Simulation summary

otavite (CdCO$_{3}$) in R$\bar{3}$c, No. 167 was studied in DFT-PBEsol, where its unit cell volume (hexagonal axes) equals 344.7 Å³ and its number of formula units Z equals 6.
Within DFT-PBEsol, ZrGe$_{2}$WO$_{8}$ in Cmm2, No. 35 is found to have a unit-cell volume of 260.2 Å³, a number of atoms in the cell of 24 and a volume per atom of 10.84 Å³.